Calculated properties

According to revPBE, hexavanadium tridecaoxide [C2/m, monoclinic] has an elastic tensor component C33 of 115 GPa, an elastic tensor component C44 of 57.0 GPa and an elastic tensor component C66 of 53.0 GPa.
At the rVV10 level, perovskite sodium manganese trifluoride shows an elastic tensor component C33 of 91.4 GPa, an elastic tensor component C44 of 19.9 GPa and an elastic tensor component C66 of 25.3 GPa.
At the BEEF-vdW level, NaVSi2O6 [C2/c, monoclinic] shows an elastic tensor component C33 of 259 GPa, an elastic tensor component C44 of 61.7 GPa and an elastic tensor component C66 of 88.4 GPa.
According to DFT (PBEsol), CuNiSn [P4/nmm, tetragonal] has an elastic tensor component C33 of 232.0 GPa, an elastic tensor component C44 of 32.30 GPa, a ħω_p (directional average) of 6.406 eV, an ab-plane unscreened plasma frequency of 6.098 eV, a Drude plasma energy ħω_p along the c axis of 6.983 eV and a direction-averaged ρλ of 8.396 10⁻¹⁶ Ω m².
According to vdW-DF2, scheelite lithium gadolinium fluoride has an elastic tensor component C33 of 142 GPa, an elastic tensor component C44 of 35.9 GPa and an elastic tensor component C66 of 27.2 GPa.
According to DFT (PBEsol), AgAl3As2Te2 [P-4m2] has an elastic tensor component C33 of 85.42 GPa, an elastic tensor component C44 of 27.90 GPa, a ν_VRH of 0.323, a longitudinal acoustic velocity (polycrystalline average) of 4.429 km s⁻¹, a polycrystalline shear wave velocity of 2.266 km s⁻¹ and a θD^el of 254.4 K.
At the DFT (PBEsol) level, Hf3NbBi2P2 [P3m1, trigonal] shows an elastic tensor component C33 of 193.8 GPa, an elastic tensor component C44 of 109.1 GPa, a ν_VRH of 0.272, a longitudinal acoustic velocity (polycrystalline average) of 4.365 km s⁻¹, a polycrystalline shear wave velocity of 2.443 km s⁻¹ and a θD^el of 296.7 K.
At the DFT-LDA level, InTlBr6 [R-3, rhombohedral] shows an elastic tensor component C33 of 53.49 GPa, an elastic tensor component C44 of 16.57 GPa, a ν_VRH of 0.344, a longitudinal acoustic velocity (polycrystalline average) of 3.108 km s⁻¹, a polycrystalline shear wave velocity of 1.517 km s⁻¹ and a θD^el of 167.7 K.
Measurements on Bi12GeO20 (I23) find a C44 of 25.52 GPa (single crystal). At the RPBE level, sillenite-type Bi12GeO20 shows an elastic tensor component C33 of 78.4 GPa, an elastic tensor component C44 of 10.5 GPa and an elastic tensor component C66 of 10.5 GPa.
At the DFT (PBEsol) level, LaIr2Al3 [P6/mmm, hexagonal] shows an elastic tensor component C33 of 302.8 GPa, an elastic tensor component C44 of 64.75 GPa, a ħω_p (directional average) of 4.846 eV, an ab-plane unscreened plasma frequency of 3.106 eV, a Drude plasma energy ħω_p along the c axis of 7.153 eV and a direction-averaged ρλ of 14.79 10⁻¹⁶ Ω m².
Experiment gives NiCr2O4 (Fd-3m) a C44 of 83.5 GPa (spinel). According to DFT (PBE), NiCr2O4 [Fd-3m] has an elastic tensor component C33 of 200 GPa, an elastic tensor component C44 of 61.0 GPa and an elastic tensor component C66 of 61.0 GPa.
At the DFT (PBE) level, orthorhombic aluminum tungstate shows an elastic tensor component C33 of 136 GPa, an elastic tensor component C44 of 48.8 GPa and an elastic tensor component C66 of 35.2 GPa.
According to DFT (PBEsol), CaMg4Ge3 [P4/mmm, tetragonal] has an elastic tensor component C33 of 109.6 GPa, an elastic tensor component C44 of 26.37 GPa, a ν_VRH of 0.251, a longitudinal acoustic velocity (polycrystalline average) of 5.274 km s⁻¹, a polycrystalline shear wave velocity of 3.042 km s⁻¹ and a θD^el of 360.4 K.
In the lab, TaC (Fm-3m) shows a C44 of 190 GPa (B1, single crystal, neutron data). According to r²SCAN+rVV10, rocksalt tantalum carbide [Fm-3m, cubic] has an elastic tensor component C33 of 771 GPa, an elastic tensor component C44 of 192 GPa and an elastic tensor component C66 of 192 GPa.